| Compound | Space group | Functional | Result |
|---|---|---|---|
| Mg4ZnS3Se2 | R3m | optPBE-vdW | unit cell volume (hexagonal axes) 719.6 Å³; number of formula units Z 3 |
| Sc3BSe6 | Pnma, orthorhombic | r2SCAN+rVV10 | unit cell volume (Z = 4) 917.6 Å³ |
| Ni3Ru3Ge2Si | P-62m, hexagonal | MACE-MPA-0 (machine-learned potential) | volume of the unit cell (Z = 1) 114.5 Å³ |
| BeK2Te2 | Ibam, orthorhombic | r2SCAN+rVV10 | cell volume V (Z = 4) 646.4 Å³ |
| NbOsO4 | I41md, tetragonal | r2SCAN meta-GGA | unit cell volume 269.5 Å³; number of atoms in the cell 24 |
| MoCu3As2 | P-4m2, tetragonal | PET-OMat-S (machine-learned potential) | cell volume V (Z = 1) 89.71 Å³; volume per atom 14.95 Å³ |
| BiPd | P63/mmc, hexagonal | CHGNet 0.3.0 (machine-learned potential) | conventional cell volume (4 atoms) 92.87 Å³; volume per atom 23.22 Å³ |
| MgIn6Ti(BO3)8 | R-3 | r2SCAN meta-GGA | unit cell volume (hexagonal axes) 1223 Å³; number of atoms in the cell 120 |
| BaMoS4 | I41/a | HSE06 hybrid DFT | volume of the unit cell 687.0 Å³; number of atoms in the cell 24 |
| MoNbCl7 | C2/m, monoclinic | r2SCAN+U+rVV10 | cell volume 907.6 Å³; number of formula units Z 4; volume per atom 25.21 Å³ |
| AlB2-type hafnium diboride | P6/mmm, hexagonal | GGA-PBE | conventional cell volume 29.83 Å³; number of atoms in the cell 3; volume per atom 9.943 Å³ |
| Ti2V2Si3Ge | Fmm2 | GGA-PBE | unit cell volume (32 atoms) 462.7 Å³ |
| Al3PdRh2Hf3 | P-62m, hexagonal | PET-OMat-S (machine-learned potential) | volume of the unit cell 154.7 Å³; number of formula units Z 1 |
| ReTiS3Se | P3m1, trigonal | PBE+D3(BJ) | volume of the conventional unit cell (Z = 2) 219.3 Å³ |
| InTi2HfB | P4/mmm, tetragonal | HSE06 hybrid DFT | cell volume 85.42 Å³; number of formula units Z 1; volume per atom 17.08 Å³ |
| TaFeRu2 | P4/mmm | PET-OMat-S (machine-learned potential) | volume of the conventional unit cell (Z = 1) 56.92 Å³ |
| marcasite-type iron diselenide | Pnnm, orthorhombic | MACE-MPA-0 (machine-learned potential) | unit cell volume (6 atoms) 97.96 Å³; volume per atom 16.33 Å³ |
| RuFeLu2C2 | Pmmm, orthorhombic | r2SCAN meta-GGA | cell volume V (Z = 1) 90.48 Å³; volume per atom 15.08 Å³ |
| CdLaLuSiO6 | R3 | WC | volume of the unit cell (hexagonal axes, Z = 3) 358.0 Å³ |
| Cu2MgGeSe4 | I-4, tetragonal | r2SCAN meta-GGA | unit cell volume (16 atoms) 361.9 Å³; volume per atom 22.62 Å³ |
| Ru2TaTi | P4/mmm, tetragonal | WC | volume of the unit cell (4 atoms) 59.48 Å³ |
| W2SnReS8 | P3m1 | rVV10 | cell volume V 236.8 Å³; number of formula units Z 1 |
| TlCsSO4 | Cmcm, orthorhombic | r2SCAN meta-GGA | unit cell volume 552.7 Å³; number of atoms in the cell 28 |
| CsLiZrF6 | P312 | r2SCAN meta-GGA | volume of the conventional unit cell 166.2 Å³; number of atoms in the cell 9; volume per atom 18.47 Å³ |